amorphous Si–Nb–Zr–O (21.6 at.% Si, 6.8 at.% Nb, 3.9 at.% Zr and 67.8 at.% O)
functional: r2SCAN+rVV10
remark: a learned potential made the glass
material density: 2.923 g/cm^3
Young's modulus of elasticity: 56.841 GPa
mean cation coordination number: 4.356
average nearest-neighbor bond length: 1.749 angstrom
ΔE_form: -2.996 eV atom⁻¹

Cd2HgMgS2Se2 [Pm, monoclinic]
functional: hybrid DFT (HSE06)
D_calc: 5.245 g/cm^3
⟨d_NN⟩: 2.543 angstrom
unit cell dimension a: 5.949 angstrom
unit-cell edge length b: 4.227 angstrom
c: 8.456 angstrom
β (conventional cell): 90.01 deg

amorphous Al–Ti–O (36.7 at.% Al, 2.8 at.% Ti and 60.6 at.% O)
functional: r2SCAN+rVV10
remark: a learned potential made the glass
material density: 3.228 g/cm^3
Young's modulus of elasticity: 157.801 GPa
mean cation coordination number: 4.664
average nearest-neighbor bond length: 1.822 angstrom
ΔE_form: -3.228 eV atom⁻¹

CoMnNb2Si2 [Pmc21, orthorhombic]
functional: DFT (r2SCAN)
D_calc: 7.14 g/cm^3
formation energy with respect to competing phases: 25 meV/atom
atomization energy per atom: 5.65 eV atom⁻¹
density of states at the Fermi energy: 0.53 per eV per atom

BeZn3Te4 [P-43m]
functional: DFT (r2SCAN)
D_calc: 5.498 g/cm^3
⟨d_NN⟩: 2.543 angstrom
unit cell dimension a: 6.001 angstrom
average nearest-neighbor distance around Zn (CN = 4): 2.638 angstrom
average nearest-neighbor distance around Be (CN = 4): 2.487 angstrom

MoNb2Si6 [C222, orthorhombic]
functional: DFT (r2SCAN)
D_calc: 5.881 g/cm^3
⟨d_NN⟩: 2.551 angstrom
unit cell dimension a: 4.716 angstrom
unit-cell edge length b: 8.251 angstrom
c: 6.534 angstrom
average Nb-site bond length (10 nearest neighbors): 2.682 angstrom

Pd3Si3Ti [P63/mmc, hexagonal]
functional: DFT (r2SCAN)
D_calc: 6.40 g/cm^3
formation energy with respect to competing phases: 313 meV/atom
atomization energy per atom: 4.78 eV atom⁻¹
density of states at the Fermi energy: 0.41 per eV per atom

In3La5 [I4/mcm, tetragonal]
functional: DFT (r2SCAN)
D_calc: 6.50 g/cm^3

Fe2GeNa2O6 [P43, tetragonal]
functional: r2SCAN+U
D_calc: 3.33 g/cm^3

Cr4FeLiS8 [P-1, triclinic]
functional: DFT (r2SCAN)
D_calc: 3.68 g/cm^3
formation energy with respect to competing phases: 45 meV/atom
atomization energy per atom: 4.14 eV atom⁻¹

MnO [Pbca]
functional: r2SCAN+U
D_calc: 4.23 g/cm^3
formation energy with respect to competing phases: 38 meV/atom
lab value: MnO (manganosite, cubic, Fm-3m): density = 5.37 g/cm³

amorphous SiAsSbSe (atomic ratio Si:As:Sb:Se = 18:19:5:58)
functional: r2SCAN+rVV10
remark: a learned potential made the glass
material density: 3.91 g/cm^3